{"formula": "Li4InAsO6", "sg": "C2", "case": "O vacancy, site 4c at 0.22 0.15 0.28, in the growth that favours it most", "xc": "r2SCAN with HSE06 band edges", "remark": "further charges may be stable", "defect formation energy at mid-gap [eV]": 0.81}
{"formula": "RuSbS", "sg": "P21/c, No. 14", "case": "P-on-S substitution (P_S), defect formation energy minimized over growth conditions", "xc": "r2SCAN with HSE06 band edges", "defect formation energy at mid-gap [eV]": 0.22}
{"formula": "geikielite (MgTiO3)", "sg": "R-3, No. 148", "case": "native O interstitial (O_i), defect formation energy minimized over growth conditions", "xc": "r2SCAN with HSE06 band edges", "remark": "further charges may be stable", "defect formation energy at mid-gap [eV]": 3.07}
{"formula": "CdBeSe2", "sg": "Pna21, No. 33", "case": "Be monovacancy (V_Be), defect formation energy minimized over growth conditions", "xc": "r2SCAN with HSE06 band edges", "remark": "further charges may be stable", "defect formation energy at mid-gap [eV]": 0.89}
{"formula": "DyBi2O4I", "sg": "P4/mmm, No. 123", "case": "Bi-on-Dy antisite (Bi_Dy), defect formation energy minimized over growth conditions", "xc": "r2SCAN with HSE06 band edges", "remark": "further charges may be stable", "defect formation energy at mid-gap [eV]": 0.08}
{"formula": "monoclinic Ag2CO3", "case": "Cd-on-Ag substitution (Cd_Ag), in equilibrium with the host's decomposition products", "xc": "r2SCAN with HSE06 band edges", "defect formation energy at mid-gap [eV]": 1.41}
{"formula": "Sr2ZnN2", "sg": "I4/mmm", "case": "C on N's site, in the growth that favours it most", "xc": "r2SCAN with HSE06 band edges", "remark": "further charges may be stable", "defect formation energy at mid-gap [eV]": 2.77}
{"formula": "Mg2CdSeS2", "sg": "Cmc21, No. 36", "case": "Se monovacancy (V_Se), defect formation energy minimized over growth conditions", "xc": "r2SCAN+rVV10 with HSE06 band edges", "defect formation energy at mid-gap [eV]": 1.93}
{"formula": "Ga4GeSb2Te", "sg": "I-42m, No. 121", "case": "Si-on-Ga substitution (Si_Ga), defect formation energy minimized over growth conditions", "xc": "r2SCAN+rVV10 with HSE06 band edges", "remark": "further charges may be stable", "defect formation energy at mid-gap [eV]": 1.12}
{"formula": "AgPtO2", "sg": "P2/m, No. 10", "case": "S-on-O substitution (S_O), 2n site at (0.41, 0.5, 0.77), chemical potentials fixed by the decomposition phases", "xc": "r2SCAN with HSE06 band edges", "defect formation energy at mid-gap [eV]": 3.50}
{"formula": "SrGeTeO6", "sg": "P312, No. 149", "case": "Ge-on-Te antisite (Ge_Te), defect formation energy minimized over growth conditions", "xc": "r2SCAN with HSE06 band edges", "remark": "further charges may be stable", "defect formation energy at mid-gap [eV]": 2.67}
{"formula": "BaS2O7", "sg": "P-1, No. 2", "case": "N-on-O substitution (N_O), Wyckoff 2i, x = 0.17, y = 0.52, z = 0.83, growth conditions giving the defect its lowest formation energy", "xc": "r2SCAN with HSE06 band edges", "defect formation energy at mid-gap [eV]": 2.22}
{"formula": "Y3ScO6", "sg": "Ia-3, No. 206", "case": "Zr-on-Y substitution (Zr_Y), defect formation energy minimized over growth conditions", "xc": "r2SCAN with HSE06 band edges", "defect formation energy at mid-gap [eV]": -1.68}
{"formula": "molybdenite (MoS2)", "sg": "P63/mmc, No. 194", "case": "S-on-Mo antisite (S_Mo), defect formation energy minimized over growth conditions", "xc": "r2SCAN+rVV10 with HSE06 band edges", "defect formation energy at mid-gap [eV]": 3.46}
{"formula": "Mg2CdZnO4", "sg": "I-42m, No. 121", "case": "Li-on-Mg substitution (Li_Mg), defect formation energy minimized over growth conditions", "xc": "r2SCAN with HSE06 band edges", "remark": "further charges may be stable", "defect formation energy at mid-gap [eV]": 1.04}
{"formula": "BaCuScS3", "sg": "Cmcm", "case": "Ba on Cu's site, in the growth that favours it most", "xc": "r2SCAN with HSE06 band edges", "defect formation energy at mid-gap [eV]": 5.44}
{"formula": "MgP2", "sg": "P43212, No. 96", "case": "S-on-P substitution (S_P), 8b site (0.02, 0.02, 0.63), under growth conditions most favorable to the defect", "xc": "r2SCAN with HSE06 band edges", "defect formation energy at mid-gap [eV]": 2.03}
{"formula": "LiCuCO3", "sg": "P21/c", "case": "interstitial O, in the growth that favours it most", "xc": "r2SCAN with HSE06 band edges", "remark": "further charges may be stable", "defect formation energy at mid-gap [eV]": 1.29}
{"formula": "ekanite (Ca2ThSi8O20)", "case": "Li-on-Ca substitution (Li_Ca), defect formation energy minimized over growth conditions", "xc": "r2SCAN with HSE06 band edges", "remark": "further charges may be stable", "defect formation energy at mid-gap [eV]": 0.42}
{"formula": "Sc(TeO3)F", "sg": "Pnna, No. 52", "case": "Cl-on-O substitution (Cl_O), 8e site at (0.05, 0.16, 0.35), most favorable growth conditions for the defect", "xc": "r2SCAN with HSE06 band edges", "defect formation energy at mid-gap [eV]": 1.69}
{"formula": "PdSe2", "sg": "P21/c", "case": "As on Se's site, in the growth that favours it most", "xc": "r2SCAN+rVV10 with HSE06 band edges", "remark": "further charges may be stable", "defect formation energy at mid-gap [eV]": 0.73}
{"formula": "BaZn2O3", "sg": "Immm", "case": "Zn vacancy, in the growth that favours it most", "xc": "r2SCAN with HSE06 band edges", "defect formation energy at mid-gap [eV]": 0.90}
{"formula": "CdGaSbSe", "sg": "R3m, No. 160", "case": "Mg-on-Ga substitution (Mg_Ga), defect formation energy minimized over growth conditions", "xc": "r2SCAN+rVV10 with HSE06 band edges", "defect formation energy at mid-gap [eV]": 1.19}
{"formula": "CaZn(CO3)2", "sg": "R-3", "case": "Li on Zn's site, in the growth that favours it most", "xc": "r2SCAN with HSE06 band edges", "remark": "further charges may be stable", "defect formation energy at mid-gap [eV]": -0.46}